Simulation summary

SnSc<sub>3</sub>B<sub>4</sub> (Pmmm, #47) by PBE → compression modulus 129 GPa
ThSbTe (I4/mmm, #139) by r²SCAN+rVV10 → compression modulus 77 GPa
B2 AlRh (Pm-3m, #221) by PBEsol → compression modulus 213 GPa
rock salt ZrC, at a pressure of 6 GPa by PBE → compression modulus 247 GPa [lab value: ZrC (NaCl type, Fm-3m) at ambient pressure: bulk modulus = 227.9 GPa]
Heusler AlPd<sub>2</sub>Hf (Fm-3m, #225), at a pressure of 4 GPa by PBEsol → compression modulus 192 GPa
zinc blende GaAs (F-43m, #216), +1.5% (001) biaxial strain by PBEsol → compression modulus 65 GPa [lab value: unstrained GaAs (F-43m): bulk modulus = 75.4 GPa (298 K, adiabatic)]
Ti<sub>2</sub>HgN<sub>2</sub>Cl<sub>4</sub> (Pc, #7) by r²SCAN+rVV10 → compression modulus 34 GPa
Pt<sub>2</sub>IrW (Pmmn, #59) by r²SCAN → compression modulus 323 GPa
HfTi<sub>2</sub>ZrN<sub>4</sub> (P4mm, #99) by MACE-MPA-0 (machine-learned potential) → compression modulus 260 GPa
BeRuGe (Pnma, #62) by r²SCAN → compression modulus 189 GPa
MgZn(CN2)2 (R-3m) by r²SCAN+rVV10 → compression modulus 119 GPa
RhRuTcO6 (P42nm) by r²SCAN → compression modulus 262 GPa
InNaSe<sub>2</sub> (R-3m, #166), at a pressure of 4 GPa by PBEsol → compression modulus 60 GPa
AlMgSi (P4/nmm, #129) by PET-OMAD-S (machine-learned potential) → compression modulus 60 GPa
scheelite-type TbAsO<sub>4</sub> by PBE → compression modulus 143 GPa
WVN (P4/nmm, #129) by PET-MAD-S 1.6 (machine-learned potential) → compression modulus 273 GPa
InGaN2 (R-3m) by PBEsol → compression modulus 199 GPa
Rh<sub>3</sub>EuC (Pm-3m, #221) by r²SCAN → compression modulus 193 GPa
Pb3Se2Te (P-3m1) by PET-OMAD-S (machine-learned potential) → compression modulus 45 GPa
TaZrN<sub>2</sub> (P-6m2, #187) by PET-OMat-S (machine-learned potential) → compression modulus 293 GPa
V<sub>2</sub>LuLaO<sub>8</sub> (I-4m2, #119) by PBEsol → compression modulus 128 GPa
Zn<sub>2</sub>CaP<sub>2</sub> (P-3m1, #164) by r²SCAN+rVV10 → compression modulus 77 GPa
CuAgBaO<sub>4</sub> (Amm2, #38) by r²SCAN+rVV10 → compression modulus 69 GPa
Pb<sub>2</sub>TlCsF<sub>6</sub> (Pmc2<sub>1</sub>, #26) by r²SCAN+rVV10 → compression modulus 25 GPa
L21 InPd<sub>2</sub>Y by PBEsol → compression modulus 119 GPa
MoLuCS (Pmmn, #59) by PBE → compression modulus 144 GPa
TaTiSi<sub>2</sub> (P4/mmm, #123) by MACE-MPA-0 (machine-learned potential) → compression modulus 127 GPa
CaCN<sub>2</sub> (R-3m, #166) by LDA → compression modulus 84 GPa
Zn3HgTe4 (P-43m) by PET-OMAD-S (machine-learned potential) → compression modulus 48 GPa
AlGaN<sub>2</sub> (R-3m, #166) by PBEsol → compression modulus 248 GPa
cubic perovskite TaRbO<sub>3</sub> by r²SCAN → compression modulus 205 GPa
VWC<sub>2</sub> (P-4m2, #115) by MACE-MPA-0 (machine-learned potential) → compression modulus 187 GPa